First-principles data

Formula, Space group, Functional, Result
YScSn2, Pm, vdW-DF-cx, volume of the unit cell 100.5 Å³; number of formula units Z 1
Cd2OSe, I-42d, PBEsol, volume of the unit cell (Z = 4) 341.8 Å³
ScAlO3, R3c, rigid-ion Morse (force field), volume of the unit cell (hexagonal axes) 301.2 Å³; number of atoms in the cell 30; volume per atom 10.04 Å³
KTi3N4, P63/mmc, r2SCAN, volume of the unit cell (16 atoms) 178.1 Å³
ZrTa2AlC2, P63/mmc, r2SCAN, volume of the unit cell (12 atoms) 167.1 Å³
CaF2-type nickel disilicide, -, PBEsol, volume of the unit cell (12 atoms) 156.6 Å³
Rh2FeSi, I4/mmm, r2SCAN, volume of the unit cell (8 atoms) 103.3 Å³
BaIrAl, P4/nmm, r2SCAN+rVV10, volume of the unit cell 149.0 Å³; number of atoms in the cell 6
Rh2ZnCoBi8, I4/mmm, HSE06, volume of the unit cell (24 atoms) 598.4 Å³
Ba2C, P4/nmm, SevenNet-l3i5 (machine-learned potential), volume of the unit cell 287.7 Å³; number of formula units Z 2
CsVBr4, P4/mbm, r2SCAN+U+rVV10, volume of the unit cell 400.7 Å³; number of atoms in the cell 12
HoRe2Fe10, Immm, PBE, volume of the unit cell 339.8 Å³; number of formula units Z 2; volume per atom 13.07 Å³